Formula  Space group  Method  Remark  Bulk modulus K [GPa]  measured
Ag₂CoCr₂S₆  No. 12  r²SCAN  -  62  -
Li6Nd(BO3)3  P21/c  r²SCAN  -  80  -
La4Rh3Au  Pmm2  r²SCAN  -  79  -
Nb₃Ru₆AlAg₂  No. 71  GGA-PBEsol  -  240  -
FeCu₄Zn₅  No. 123  r²SCAN  -  135  -
Nb2CoGe  P21/m  r²SCAN  -  176  -
V₃Ag₄  No. 191  GGA-PBEsol  -  148  -
NiAs-type titanium(II) sulfide  -  GGA-PBEsol  -  155  -
CuNbTe₂  No. 11  r2SCAN+rVV10  -  76  -
C₂₆H₂₉HgNO₃  No. 1  r2SCAN+rVV10  -  11  -
Zr₂CS (zirconium carbosulfide)  No. 160  GGA-PBEsol  -  180  Zr2CS (MAX 211): bulk modulus = 186 GPa (anvil cell compression)
K₄Li₂₅  No. 217  r²SCAN  -  10  -
CdSc₂ZrO  No. 123  LDA  -  131  -
Zn(NH₂)Cl  No. 107  r²SCAN  -  14  -
Mg₄Zn₂In₅  No. 10  r²SCAN  -  50  -
MgMnO₂  No. 123  GGA-PBEsol  not the ground state  130  -